Calculated properties

## Hg3S2Se in No. 9
r2SCAN meta-GGA results
Hg–neighbour distance averaged over the 4 closest atoms: 2.608 Å